S6 Ta1 Ti2 (space group P-31m, trigonal); r2SCAN+rVV10; cell volume V (9 atoms) 174.1 Å³; volume per atom 19.34 Å³
EuSe2 (space group Immm); GGA-PBEsol; conventional cell volume (12 atoms) 308.3 Å³
As4 Ge4 Nb1 Ta1 Ti2 (space group I4mm, tetragonal); PET-MAD-S 1.6 (machine-learned potential); cell volume V 404.5 Å³; number of formula units Z 2; volume per atom 16.86 Å³
Na5Cl4Br (space group C2/m); GGA-PBEsol; unit cell volume 455.7 Å³; number of formula units Z 2
O8 Si2 Ti1 Zr1 (space group Pm, monoclinic); SevenNet-l3i5 (machine-learned potential); unit cell volume 245.4 Å³; number of formula units Z 1; volume per atom 20.45 Å³
Mg5ZnO6 (space group P4/mmm); PET-MAD-S 1.6 (machine-learned potential); conventional cell volume (Z = 1) 112.3 Å³
Mg2SnO4 (magnesium orthostannate) (space group Pbam, orthorhombic); GGA-PBEsol; volume of the conventional unit cell 156.2 Å³; number of atoms in the cell 14; volume per atom 11.15 Å³
CeS2 (space group Fm-3m); GGA-PBEsol; unit cell volume 270.1 Å³; number of atoms in the cell 12
Rh8Zn5B4 (space group Cmmm); r²SCAN; cell volume V (34 atoms) 404.9 Å³; volume per atom 11.91 Å³
Hf1 N1 Ta2 (space group P4/nmm, tetragonal); GGA-PBEsol; unit cell volume 118.6 Å³; number of atoms in the cell 8; volume per atom 14.82 Å³
Cu3 S3 Se1 Ta1 (space group R3m, rhombohedral); HSE; volume of the unit cell (hexagonal axes) 498.7 Å³; number of atoms in the cell 24
Ba7 Bi3 O2 (space group I4/mmm, tetragonal); rev-vdW-DF2; unit cell volume (24 atoms) 835.2 Å³